Simulation summary

| Crystal | Space group | Case | Functional | Calculated band gap [eV] | expt. |
|---|---|---|---|---|---|
| Ga$_{7}$AlSe$_{5}$S$_{3}$ | P3m1 | pressure: 1 GPa | DD-r²SCANH | 2.17 | - |
| Be$_{3}$ZnSe$_{4}$ | P$\bar{4}$3m | pressure: 2.5 GPa | vdW-DF3-opt1 | 2.62 | - |
| FeSeS | Pmn2$_{1}$ | - | HSE | 1.77 | - |
| Ba$_{5}$Sb$_{2}$OSe | P4/mmm | - | LDA | 0.47 | - |
| TaPd2P2 | P-3m1 | on the lattice of ZrPd2P2 | HSE | 0.00 | - |
| Ge$_{6}$SnSe$_{8}$ | R$\bar{3}$ | - | B3LYP | 1.29 | - |
| N-niobium pentoxide | - | - | HSE | 3.19 | Nb2O5 (phase not stated): band gap = 3.49 eV (approximate) |
| NiTi | P-3 | +0.5% uniaxial strain along [0001] | r²SCAN | 0.00 | unstrained NiTi (phase not stated): band gap = 0 eV (metallic, no gap) |
| V$_{8}$Ga$_{41}$ | R$\bar{3}$ | - | r²SCAN | 0.00 | - |
| In4GaBAs6 | C222 | - | LDA | 0.00 | - |
| Sc$_{4}$Au$_{2}$AgGa | R$\bar{3}$m | - | r²SCAN | 0.00 | - |
| SrLa$_{2}$Mn$_{3}$O$_{9}$ | P$\bar{3}$m1 | - | r²SCAN+U | 0.00 | - |
| orthorhombic perovskite CaVO$_{3}$ | - | pressure: 8 GPa | PBEsol+DMFT | 0.00 | - |
| BaAsF | Cmcm | (001) in-plane biaxial strain of +2%, no out-of-plane cell relaxation | rev-vdW-DF2 | 0.00 | - |
| RhPd$_{2}$Sn | P4/mmm | at the lattice parameters of RhNi$_{2}$Sn | HSEsol | 0.00 | - |
| Fe$_{4}$Ni$_{5}$ | Immm | - | r²SCAN | 0.00 | - |